1. CrUI₆ (space group C2/m): r2SCAN+U+rVV10 calculated bandgap energy 0.2 eV
2. Na₃Ca₂RuO₆ (space group C2/m): r2SCAN Néel point 15 K, TMF 22 K, Weiss constant θ -31 K, magnon band width 4.7 meV, maximum spin-wave velocity 3.1 km s⁻¹, spin-wave velocity along the slowest direction 0.89 km s⁻¹
3. monolayer MoSi2N4 on NbSe2: r2SCAN+rVV10 unrelaxed work of separation W_sep 0.305 J m-2, interlayer distance 3.359 Å, contact work function 5.788 eV, vacuum level change (sheet-covered minus bare surface) -0.378 eV
4. BP(110) covered by HfS₂(0001): r2SCAN+rVV10 W_sep 0.29 J m-2, shortest interfacial contact distance 3.48 Å, interface dipole (ID) -0.03 eV
5. LiHoS₂ (space group R3̄m): r2SCAN electron effective mass in the ab plane 0.43 mₑ, me* along c 0.55 mₑ
6. V₃C₂ (space group R3̄c): r2SCAN 3d-projected local density of states at the Fermi level per eV per vanadium atom 1.06, 2p-projected local density of states at the Fermi level per eV per carbon atom 0.12
7. Ca₂LaCu₂Zn₂Si₄ (space group Immm): r2SCAN second-order elastic constant C44 42.3 GPa, second-order elastic constant C55 62.9 GPa, second-order elastic constant C66 47.0 GPa
8. CsNa2Cu3P2 (space group R-3m): r2SCAN energy above hull (E_hull) 0.0 meV per atom, cohesive energy 3.06 eV per atom, density ρ 3.94 g/cm^3